Calculated properties

B3 BeSe by r²SCAN0 => unit cell volume 136.3 Å³, number of atoms in the cell 8